Compound & System & Theory & Remark & Result \\
\hline
C54-TiSi2(111)//Si(001) interface, C on Si site & 0.56×10¹⁴ per cm² & r²SCAN & another sort of site lies lower; an idealized interface; this method failed its lab check & E_seg (from bulk Si) -1.07 eV; interface segregation energy relative to bulk C54-TiSi2 -2.64 eV; electron Schottky barrier height shift, doped minus undoped 0.00 eV \\
substitutional B on the Ge/Si site at the CoSi2(001)/Si0.5Ge0.5(001) interface & 1.62×10¹⁴ per cm² & HSE06 & another sort of site lies lower; the contact is strongly strained; an idealized interface; the same calculation in r2SCAN failed its lab check & impurity segregation energy (interface minus bulk Si0.5Ge0.5) -0.97 eV; impurity segregation energy (interface minus bulk CoSi2) -1.73 eV; impurity transfer energy from bulk Si0.5Ge0.5 to bulk CoSi2 0.76 eV \\
Cu interstitial at the interface between the Ge layer and the underlying Si0.25Ge0.75(001) & 1.59×10¹⁴ per cm² & r²SCAN & another sort of site lies lower; the alloy is an ordered stand-in & impurity segregation energy (interface minus bulk Si0.25Ge0.75) 0.01 eV; E_seg (from bulk Ge) -0.16 eV; dopant energy in bulk Ge relative to bulk Si0.25Ge0.75 0.18 eV \\
chlorine interstitial at the WSi2(110)/Si(001) interface & 1.12×10¹⁴ per cm² & r²SCAN & another sort of site lies lower; an idealized interface; this method failed its lab check & E_seg (from bulk Si) -2.73 eV; impurity segregation energy (interface minus bulk WSi2) -8.71 eV; relative solute energy in bulk WSi2 (solute in bulk Si taken as zero) 5.98 eV; electron Schottky barrier height shift, doped minus undoped 0.03 eV \\